First-principles data

At the CHGNet 0.3.0 (machine-learned potential) level, GaScO3 (Cm) shows a unit-cell volume of 232.9 Å³, a number of atoms in the cell of 20 and a volume per atom of 11.64 Å³.
At the MACE-MPA-0 (machine-learned potential) level, NiCoFeMn (I-4m2) shows a cell volume V of 91.73 Å³ and a number of formula units Z of 2.